DFT results

tetragonal Cd1 Hg4 Te5 (#119) by vdW-DF-cx → volume of the unit cell 703.9 Å³, number of atoms in the cell 20
tetragonal Ag1 Al3 As2 Se2 (#115) by DFT-PBEsol → volume of the unit cell 188.0 Å³, number of formula units Z 1